{"compound": "Li2BeGeSe4", "space_group": "I-4", "method": "r2SCAN meta-GGA", "elastic modulus c16 [GPa]": -0.9}
{"compound": "Y5Si2Sb2", "space_group": "Cmce", "method": "r2SCAN+rVV10", "elastic modulus c11 [GPa]": 151, "elastic modulus c12 [GPa]": 34.3, "elastic modulus c13 [GPa]": 34.7, "elastic modulus c22 [GPa]": 128, "elastic modulus c23 [GPa]": 20.3, "elastic modulus c33 [GPa]": 130}
{"compound": "orthorhombic La4CoSn8", "space_group": "Pmm2, #25", "method": "r2SCAN meta-GGA", "elastic modulus c11 [GPa]": 122, "elastic modulus c12 [GPa]": 38.9, "elastic modulus c13 [GPa]": 37.7, "elastic modulus c22 [GPa]": 104, "elastic modulus c23 [GPa]": 42.7, "elastic modulus c33 [GPa]": 59.4}
{"compound": "bismuthinite (Bi2S3)", "space_group": "Pnma", "method": "r2SCAN+rVV10", "elastic modulus c44 [GPa]": 33.7, "elastic modulus c55 [GPa]": 23.8, "elastic modulus c66 [GPa]": 7.2}
{"compound": "rhombohedral Ba6SnNb4O18", "space_group": "R-3m, #166", "method": "r2SCAN meta-GGA", "elastic modulus c11 [GPa]": 246, "elastic modulus c12 [GPa]": 83.1, "elastic modulus c13 [GPa]": 72.5, "elastic modulus c33 [GPa]": 202, "elastic modulus c44 [GPa]": 54.4, "elastic modulus c14 [GPa]": -16.3}
{"compound": "TiV6Mn2", "space_group": "C2/m", "method": "r2SCAN meta-GGA", "elastic modulus c11 [GPa]": 332, "elastic modulus c12 [GPa]": 122, "elastic modulus c13 [GPa]": 153, "elastic modulus c22 [GPa]": 365, "elastic modulus c23 [GPa]": 141, "elastic modulus c33 [GPa]": 315}
{"compound": "monoclinic ScZr2Mn9", "space_group": "C2, #5", "method": "r2SCAN meta-GGA", "elastic modulus c11 [GPa]": 159, "elastic modulus c12 [GPa]": 31.0, "elastic modulus c13 [GPa]": 17.5, "elastic modulus c22 [GPa]": 150, "elastic modulus c23 [GPa]": 30.0, "elastic modulus c33 [GPa]": 160}
{"compound": "tetragonal Ba4YZn5", "space_group": "P4/mmm, #123", "method": "r2SCAN meta-GGA", "elastic modulus c11 [GPa]": 46.2, "elastic modulus c12 [GPa]": 19.3, "elastic modulus c13 [GPa]": 18.1, "elastic modulus c33 [GPa]": 50.2, "elastic modulus c44 [GPa]": 19.1, "elastic modulus c66 [GPa]": 25.3}
{"compound": "Sr3MgCu3", "space_group": "Cmcm", "method": "r2SCAN meta-GGA", "elastic modulus c44 [GPa]": 15.6, "elastic modulus c55 [GPa]": 19.7, "elastic modulus c66 [GPa]": 22.0}
{"compound": "rhombohedral La2Zn15Al2", "space_group": "R-3m, #166", "method": "r2SCAN meta-GGA", "elastic modulus c11 [GPa]": 174, "elastic modulus c12 [GPa]": 49.4, "elastic modulus c13 [GPa]": 41.9, "elastic modulus c33 [GPa]": 181, "elastic modulus c44 [GPa]": 62.4, "elastic modulus c14 [GPa]": -0.8}
{"compound": "orthorhombic Sc3Mg2Zr2", "space_group": "Cmmm, #65", "method": "r2SCAN meta-GGA", "elastic modulus c44 [GPa]": 7.5, "elastic modulus c55 [GPa]": 38.4, "elastic modulus c66 [GPa]": 43.8}
{"compound": "monoclinic Sc4SiTe2Se", "space_group": "P2/m, #10", "method": "r2SCAN meta-GGA", "elastic modulus c11 [GPa]": 133, "elastic modulus c12 [GPa]": 37.7, "elastic modulus c13 [GPa]": 47.7, "elastic modulus c22 [GPa]": 135, "elastic modulus c23 [GPa]": 50.0, "elastic modulus c33 [GPa]": 127}